Calculated properties

1. Ag₁₂ZnAl₆ (R3̄, rhombohedral): r²SCAN mean Bader basin volume (Ag) 18.7 Å³, mean Bader basin volume (Zn) 13.9 Å³, mean Bader basin volume (Al) 12.3 Å³
2. Ti₆Sc₂N (P3̄m1, trigonal): DFT-LDA (remark: doubtful: the average over energy may be far from the value at the Fermi level itself, and can even change the other way) density of states within about 0.2 eV of the Fermi level 1.161 states/eV per atom